Simulation summary

- rock salt yttrium monosulfide: DFT-PBEsol cell volume V 162.7 Å³, number of formula units Z 4